Simulation summary

- (10-11) NiAs-type titanium(II) selenide surface (P6_3/mmc, No. 194): r²SCAN+D4 surface energy 1.01 J/m2
- NiAs-type barium monoxide, biaxially strained by -1.6% in the (11-20) plane: GGA-PBEsol volume 19.5 Å³/atom
- BaCu(PO4)F (P212121): r²SCAN gap slope with pressure -7.4 meV/GPa, calculated gap slope with log volume 0.62 eV, calculated least direct gap slope with log volume 0.66 eV, log moment slope with log volume 0.04, hydrostatic bulk modulus 84.0 GPa
- MnCoGe (manganese cobalt germanide) (P-62m, No. 189): r²SCAN elastic constant (C11) 295 GPa, elastic constant (C12) 127 GPa, elastic constant (C13) 81.2 GPa, elastic constant (C33) 170 GPa, elastic constant (C44) 83.8 GPa
- LiSr2TcH6 (lithium strontium technetium hydride) (P-3m1, No. 164): r²SCAN mean electron mass 1.20 m_e
- Bi3Sc3Si4 (C2/m, No. 12): r²SCAN+rVV10 volume 22.9 Å³/atom
- Ca3Ga4O9 (calcium gallium oxide) (Cmm2, No. 35): r²SCAN electron mass (along a) 0.37 m_e, electron mass (along b) 0.39 m_e, electron mass (along c) 0.41 m_e
- CsNiF3 (R-3m): r²SCAN+U nearest neighbours (Ni–F) 2.01 Å, nearest neighbours (Cs–F) 3.07 Å
- Al3As3In4P4 (R3m, No. 160): GGA-PBEsol lowest optical phonon at the zone centre (negative if imaginary) 30.96 cm⁻¹, mean lattice thermal conductivity at 300 K 18.16 W/(m K), lattice thermal conductivity across the c axis at 300 K 21.55 W/(m K), lattice thermal conductivity along the c axis at 300 K 11.37 W/(m K), mean lattice thermal conductivity at 300 K with a single isotope of each element 18.20 W/(m K)
- cinnabar CdTe (P3121), +3% shear strain between [11-20] and [1-100]: GGA-PBEsol energy relative to the unstrained cell 1.508 meV/atom, shear stress 0.535 GPa
- K3RhCl6 (P21/c): HSE calculated band gap 3.42 eV
- Cd2STe (I-42d, No. 122), at a temperature of 300 K: r²SCAN+rVV10 median free path (heat carriers) 150 nm, median speed (heat carriers) 1.8 km/s, median lifetime (heat carriers) 83 ps